{"compound": "La4IrPdTe2", "space_group": "P2/m", "method": "r2SCAN+rVV10", "product of resistivity and electron mean free path along the least favourable axis [×10⁻¹⁶ Ω m²]": 27.4, "spin polarisation of the current [%]": -14}
{"compound": "YMg2Al2", "space_group": "I4/mmm", "method": "r²SCAN", "product of resistivity and electron mean free path along the least favourable axis [×10⁻¹⁶ Ω m²]": 20.1}
{"compound": "Y6BSe5", "space_group": "C2/m", "method": "r²SCAN", "product of resistivity and electron mean free path along the least favourable axis [×10⁻¹⁶ Ω m²]": 22.0}
{"compound": "FeCo2AlC", "space_group": "P4/mmm", "method": "r²SCAN", "product of resistivity and electron mean free path along the least favourable axis [×10⁻¹⁶ Ω m²]": 33.7}